La4As3 in I-43d
functional: r²SCAN, harmonic
lowest optical phonon at Γ (negative if imaginary) by r2SCAN: 61 cm⁻¹
highest phonon at Γ without the LO shift by r2SCAN: 171 cm⁻¹
lowest phonon among the waves that double the cell (negative if imaginary) by r2SCAN: 47 cm⁻¹
most imaginary phonon (negative, or 0 if there is none) by r2SCAN: 0 cm⁻¹
top of the phonon spectrum by r2SCAN: 171 cm⁻¹
mean phonon frequency by r2SCAN: 108 cm⁻¹